DFT results

compound & symmetry & theory & remark & magnetic moment per formula unit [μB] \\
\hline
ferberite (FeWO$_4$) & P2/c & PBE+D3 & D3 may have made this false; in its own antiferromagnetic order & 0.00 \\
Rb2Pb2Te3 & I213 & r²SCAN+rVV10 & - & 0.00 \\
Mg$_2$Cu$_3$Si & R$\bar{3}$m & GGA-PBE & - & 0.00 \\
U$_3$P$_3$S & C2 & r2SCAN meta-GGA & - & 7.0 \\
Rb$_2$Ge$_2$O$_3$ & I2$_1$3 & r2SCAN meta-GGA & - & 0.00 \\
Cd4Ge3Se10 & C2 & r²SCAN+rVV10 & - & 0.00 \\
Cs$_3$AgZnGaSb$_3$ & P$\bar{6}$ & r²SCAN+rVV10 & - & 0.00 \\
Cu3Au-type CrPt$_3$ & - & WC & - & 2.75 \\